| Compound | Symmetry | Method | Remark | Result |
|---|---|---|---|---|
| CI₂La₂ | P3̄m1 | r2SCAN+D4 | - | cell volume 160.5 Å³; number of atoms in the cell 5 |
| NO₃Tl | R3m | MACE-MPA-0 (machine-learned potential) | doubtful: it relaxed to a cell whose proportions differ from the given one's by over 8% | unit cell volume (hexagonal axes, Z = 3) 285.3 Å³ |